Computed values

Calculations on orthorhombic TiCo2Sn2 [Pmmn, orthorhombic] with r2SCAN yield a magnetization M of 0.14 μB/atom. With HSE06, we obtain for orthorhombic LaAuOS [Cmme, orthorhombic] a calculated smallest valence-to-conduction band separation at the same k-point of 1.73 eV, a calculated E_g^SOC of 1.46 eV and a calculated minimum direct band gap with spin-orbit coupling of 1.59 eV.